Simulation summary

tetragonal intermetallic Sc4PdAg3(001) surface in P4/mmm, top layer Ag, then Sc, Ag, Sc and Ag and, on the other side, top layer Sc, then Pd | DFT-r2SCAN | mean specific surface energy: 1.36 J/m² | tensile surface stress averaged over both faces and all in-plane directions: 1.4 N/m
monoclinic CoSi3P3(100) surface in P21, top layer Si, then 2 P, Si and Si and, on the other side, top layer P, then 2 Si | DFT-r2SCAN | mean specific surface energy: 1.40 J/m² | tensile surface stress averaged over both faces and all in-plane directions: 0.2 N/m
tetragonal intermetallic BaAuSn3(101) surface in I4mm, top layer Sn, then Au and, on the other side, top layer Ba, then Sn and Sn | DFT-r2SCAN | mean specific surface energy: 0.63 J/m² | tensile surface stress averaged over both faces and all in-plane directions: 0.3 N/m
In7Te10 in R32, (10-11) surface, ending in InTe0.5 (out of In2Te2) over InTe2, In, Te, In, 2 Te, In, In, Te, Te, Te, Te, Te, In, In, 2 Te, In, Te, In, InTe2, In2Te2 and Te and, on the other side, ending in InTe1.5 (out of In2Te2) over Te | r2SCAN+rVV10 | mean specific surface energy: 0.51 J/m² | occupied surface-state energy relative to the VBM: 0.37 eV | depth of empty surface states below the conduction band minimum: 0.52 eV | tensile surface stress averaged over both faces and all in-plane directions: 0.1 N/m
tetragonal intermetallic YZn12(110) surface in I4/mmm, top layer 2 Zn, then 2 Zn and 2 Zn and, on the other side, top layer 2 Zn, then 2 Zn and YZn2 | DFT-r2SCAN | mean specific surface energy: 1.34 J/m² | tensile surface stress averaged over both faces and all in-plane directions: 1.9 N/m
tetragonal rubidium tin telluride Rb2SnTe5(101) surface in I4/mcm, top layer Te, then RbSn and, on the other side, top layer Te, then RbTe | r2SCAN+rVV10 | mean specific surface energy: 0.40 J/m² | tensile surface stress averaged over both faces and all in-plane directions: 0.0 N/m
tetragonal zinc aluminum sulfide ZnAl2S4(001) surface in I-4, top layer a half layer of Al, then 2 S | DFT-r2SCAN | mean specific surface energy: 0.94 J/m² | occupied surface-state energy relative to the VBM: 2.00 eV | tensile surface stress averaged over both faces and all in-plane directions: -0.9 N/m
cubic Ca3AsN(210) surface, top layer Ca2N, then CaAs and, on the other side, top layer CaAs, then Ca2N | DFT-r2SCAN | mean specific surface energy: 1.13 J/m² | tensile surface stress averaged over both faces and all in-plane directions: 0.7 N/m